First-principles data

With r2SCAN+rVV10, we obtain for Cd2SbP2I (C2/c) a VB1–VB2 splitting of 0.05 eV.
Calculations on TiPaNaO5 (C2/c) with r2SCAN yield an average volume of sodium atoms by Bader partitioning of 9.9 Å³, an average volume of protactinium atoms by Bader partitioning of 15.9 Å³, an average volume of titanium atoms by Bader partitioning of 8.7 Å³ and an average volume of oxygen atoms by Bader partitioning of 19.4 Å³.